Computed values

Formula & Symmetry & Theory & Direction-averaged CLTE (PBEsol, full QHA, T = 300 K) [ppm/°C] \\
\hline
Li2TiWO6 & R3, No. 146 & PBEsol, fully quasi-harmonic & 14.6 \\